DFT results

monoclinic AsBaBiMg2 (C2/m) was studied in PET-OMAD-S (machine-learned potential), where its arithmetic mean of the Voigt and Reuss shear moduli equals 26.59 GPa, its VRH-averaged elastic modulus E equals 64.89 GPa, its maximum zone-centre vibrational frequency of the computational cell equals 270.1 cm-1, its enthalpy of mixing ΔH_mix from the P-3m1 end members BaMg2Bi2 and BaMg2As2 equals 20.96 meV/atom, its ν (Hill average) equals 0.220 and its polycrystalline longitudinal sound velocity equals 3.762 km/s.

cubic ordered Li2Se0.25S0.75 (Pm-3m) was studied in GGA-PBE, where its arithmetic mean of the Voigt and Reuss shear moduli equals 30.85 GPa, its VRH-averaged elastic modulus E equals 73.15 GPa, its maximum zone-centre vibrational frequency of the computational cell equals 498.7 cm-1, its enthalpy of mixing ΔH_mix from the Fm-3m end members Li2S and Li2Se equals 5.286 meV/atom, its ν (Hill average) equals 0.186 and its polycrystalline longitudinal sound velocity equals 6.362 km/s.

Within PET-OMat-S (machine-learned potential), hexagonal MoN4Nb3 (P-6m2) is found to have an arithmetic mean of the Voigt and Reuss shear moduli of 165.9 GPa, a VRH-averaged elastic modulus E of 424.4 GPa, a stiffness matrix element C11 of 523.8 GPa, a stiffness matrix element C12 of 229.8 GPa, a stiffness matrix element C13 of 198.4 GPa and a stiffness matrix element C33 of 579.2 GPa.

β-SrCN2 (R-3m) was studied in GGA-PBEsol, where its arithmetic mean of the Voigt and Reuss shear moduli equals 15.01 GPa, its VRH-averaged elastic modulus E equals 41.69 GPa, its stiffness matrix element C11 equals 86.06 GPa, its stiffness matrix element C12 equals 36.25 GPa and its stiffness matrix element C13 equals 48.87 GPa.